Simulation summary

SevenNet-0 (machine-learned potential) gives tantalum gold antimonide (Ta6AuSb) [Pm-3] a unit cell volume (Z = 1) of 148.0 Å³.

DFT (PBEsol) predicts that cesium strontium indium iodide (CsSrInI6) [P312] has a unit cell volume (Z = 1) of 460.5 Å³.

DFT (r2SCAN) predicts that TiV3C2As2 [P3m1] has a unit cell volume of 96.88 Å³ and a number of formula units Z of 1.

PBE+U predicts that DyVO4 [I41/amd] has a unit cell volume of 326.9 Å³, a number of formula units Z of 4 and a volume per atom of 13.62 Å³.

rVV10 predicts that Mo2SSeTe2 [Cm] has a unit cell volume of 555.8 Å³, a number of formula units Z of 4 and a volume per atom of 23.16 Å³.

DFT (PBEsol) gives SrAg5 intermetallic [P6/mmm] a unit cell volume of 126.4 Å³ and a number of formula units Z of 1.

DFT (r2SCAN) predicts that PbCdSn2TeSe3 [Pmm2] has a unit cell volume (8 atoms) of 224.4 Å³.

hybrid DFT (HSE06) gives Nb7Ru intermetallic [Im-3m] a unit cell volume (Z = 2) of 273.1 Å³.